Computed values

We ran HSE06 hybrid DFT on KLiNpBr5 (space group C2/c) and found that its calculated E_gap is 3.6 eV.
When cubic spinel cadmium indate (at 4 GPa) is calculated with GGA-PBEsol, the calculated E_gap is 1.1 eV.
When K₅PaTe₅ (space group No. 12) is calculated with r²SCAN+rVV10, the calculated E_gap is 1.3 eV.
When Ba₇Se₅Te (space group No. 63) is calculated with HSE06 hybrid DFT, the calculated E_gap is 0.0 eV.
We ran HSE06 hybrid DFT on Ag₂PbSTe₂ (space group No. 36) and found that its calculated E_gap is 0.1 eV.
We ran HSE06 hybrid DFT on BaCeK₂O₄ (space group No. 10) and found that its calculated E_gap is 4.0 eV.
We ran r2SCAN meta-GGA on Au₂Sn₄Sr₃ (space group No. 12) and found that its calculated E_gap is 0.0 eV.
We ran GGA-PBEsol on the (100) surface plane of CuGa₂LaMg (space group No. 119) (4.3 Å film) and found that its calculated E_gap is 0.0 eV.
When Cl₆Mo (space group No. 162) (at 1.5 GPa) is calculated with PBEsol+DMFT, the calculated E_gap is 1.0 eV.
We ran PBEsol0 on potassium fluoroselenite (KSeO₂F) (space group No. 11) and found that its calculated E_gap is 5.5 eV.
When AgCa₄Cu₃ (space group No. 25) is calculated with r2SCAN meta-GGA, the calculated E_gap is 0.0 eV.
When CNiRh₂Zn (space group No. 123) is calculated with r2SCAN meta-GGA, the calculated E_gap is 0.0 eV.
When C₇H₁₁Cl₄N₂Sb (space group No. 15) is calculated with HSE06 hybrid DFT, the calculated E_gap is 4.1 eV.
When Cd3ZnSe3Te (space group Cm) (at 1.5 GPa) is calculated with r²SCAN0, the calculated E_gap is 2.3 eV.
When AgBiO₈S₂ (space group No. 148) is calculated with HSE06 hybrid DFT, the calculated E_gap is 5.1 eV.
We ran HSE06 hybrid DFT on ordered Pd₄Te₀.₅Se₀.₅ (space group No. 5) and found that its calculated E_gap is 0.0 eV.